DFT results

Q: What does DFT (r2SCAN) give for GeSi6N4 (P21)?
A: The cell volume is 317.2 Å³ and the number of formula units Z is 2.

Q: What does r²SCAN+rVV10 give for triclinic Fe2(S2)(SO4)2·22H2O (P-1)?
A: The unit cell volume is 690.4 Å³, the number of formula units Z is 1 and the volume per atom is 8.630 Å³.

Q: What does PET-OMat-S (machine-learned potential) give for hexagonal ScAuAl (P-62c)?
A: The volume of the conventional unit cell (Z = 6) is 336.6 Å³.

Q: What does r²SCAN+U give for CrSb2O6 (P-3)?
A: The unit-cell volume is 209.7 Å³ and the number of atoms in the cell is 18.

Task: estimate the hybrid DFT (HSE06) result for orthorhombic Ba4In2Ti2O11 (Fmm2).
Answer: cell volume (Z = 4) 1150 Å³ and volume per atom 15.13 Å³

Q: What does r²SCAN+rVV10 give for orthorhombic Nb2Pd (Fmmm)?
A: The cell volume V (Z = 4) is 199.5 Å³.

Task: estimate the DFT (r2SCAN) result for Cs3KAg2F9 (P-3m1).
Answer: unit cell volume 279.1 Å³ and number of atoms in the cell 15

Q: What does DFT (PBEsol) give for tetragonal Ni4Si (I4/m)?
A: The unit cell volume is 103.8 Å³ and the number of atoms in the cell is 10.

Q: What does CHGNet 0.3.0 (machine-learned potential) give for wurtzite BeO (P63mc)?
A: The unit-cell volume (4 atoms) is 28.01 Å³.

Q: What does MACE-MPA-0+D3(BJ) (machine-learned potential) give for trigonal In2Ga2SSe3 (P3m1)?
A: The unit cell volume is 213.8 Å³, the number of formula units Z is 1 and the volume per atom is 26.73 Å³.

Task: estimate the DFT (PBEsol) result for trigonal ordered In1.5Al0.5NAs (P3m1).
Answer: unit cell volume 157.3 Å³ and number of atoms in the cell 8

Task: estimate the r²SCANh result for triclinic Y11Ga20AsO48 (P1).
Answer: volume of the conventional unit cell (Z = 1) 923.2 Å³ and volume per atom 11.54 Å³